DFT results

cubic CsSrH3 [Pm-3m, cubic] by DFT (r2SCAN) -> mass that the first step gives off as H2 0.45 %